Calculated properties

Crystal, Space group, Method, Result
Sr4Ca3, I4/mmm, r²SCAN, energy of cohesion 1.89 eV per atom; ρ 2.21 g/cm3
sodium actinium technetium oxide (NaAcTc2O8), "I-4, tetragonal", r²SCAN, energy of cohesion 5.46 eV per atom; ρ 5.46 g/cm3; E_form (SOC) -2.136 eV per atom